DFT results

Within r²SCAN, KCuFe2O4 [C2] is found to have a magnetic moment of 0.00 μB per formula unit.

Within r2SCAN+U, Fe4GeO8 [R3m] is found to have a net moment of 0.00 μB/formula unit.

CsCaSb [P4/nmm] was studied in r2SCAN+rVV10, where its total spin moment equals 0.00 μB per formula unit.

Li4Ni3Sn3Sb2O16 [Cm] was studied in r2SCAN+U, where its total spin moment equals 0.00 μB/formula unit.

Co3Al2Ge4 [P-3m1] was studied in r²SCAN, where its magnetic moment equals 0.00 μB per formula unit.

Within r²SCAN, Mg2HfZr2 [I4/mmm] is found to have a total spin moment per formula unit of 0.00 μB.

Within r²SCAN, AlSi23C23N [Cm] is found to have a net moment of 0.00 μB/formula unit.

Within r²SCAN, Pd2CdSi [P2_1] is found to have a total magnetic moment per formula unit of 0.00 Bohr magnetons.

Ag2FeGeSe4 [Pmn2_1] was studied in HSE (remark: not the ground state), where its net moment equals 4.0 μB/formula unit.

Within r2SCAN+rVV10, TlNbOI4 [C2] is found to have a magnetic moment per formula unit of 0.00 μB.

Ti4NbGa3 [I4/mcm] was studied in r²SCAN, where its net moment per formula unit equals 2.60 μB.

Within optB86b-vdW, ilmenite-type zinc metastannate [R-3] is found to have a magnetic moment per formula unit of 0.00 μB.

Co2Rh2Ga3Al [Pn-3m] was studied in r²SCAN, where its total spin moment per formula unit equals 0.00 μB.

Within r²SCAN, Co3Pt2O7 [P-3c1] is found to have a total spin moment per formula unit of 2.68 μB.

K3BiO3 [I-43m] was studied in r²SCAN, where its net moment equals 0.00 μB/formula unit.

Within GGA-PBEsol, Fe2Co2PdPtMn2 [R3m] (remark: another spin order may be lower) is found to have a magnetic moment of 16.94 μB/formula unit.

Within r²SCAN, Rb3Pt2O4 [Cmcm] is found to have a magnetic moment of 0.00 μB per formula unit.

Zr2Ti2GaC3 [P6_3/mmc] was studied in r²SCAN, where its total magnetic moment per formula unit equals 0.00 μB.

Within HSE, Co7Cu [Fm-3m] (remark: another spin order may be lower) is found to have a total magnetic moment per formula unit of 14.32 μB.

Fe5Co [P2/m] was studied in r2SCAN+rVV10, where its total magnetic moment equals 14.84 μB per formula unit.

Within r²SCAN, Pt7Ni [Fm-3m] (remark: doubtful; other calculations of this phase find no net moment) is found to have a magnetic moment of 3.44 μB/formula unit.

NaAlO2 [P21/c] was studied in GGA-PBEsol, where its magnetic moment equals 0.00 μB/formula unit.

NaMn2HO2 [Imm2] was studied in r²SCAN, where its magnetic moment per formula unit equals 0.00 μB.

SrCo3O6 [C2/m] was studied in r2SCAN+U, where its total magnetic moment per formula unit equals 0.00 Bohr magnetons.